[r2SCAN+rVV10] Ni2Ga3 in P-3m1, no. 164: volume of the conventional unit cell = 67.25 Å³, number of atoms in the cell = 5, volume per atom = 13.45 Å³
[vdW-DF-C09] S in Pm-3m, no. 221: volume of the conventional unit cell (1 atom) = 16.86 Å³
[PET-OMat-S (machine-learned potential)] Ta2Mn3Si in P6_3/mmc, no. 194: cell volume = 158.3 Å³, number of formula units Z = 2, volume per atom = 13.20 Å³
[r2SCAN+rVV10] Ba2NCl in R3m, no. 160: cell volume V (hexagonal axes, 12 atoms) = 322.6 Å³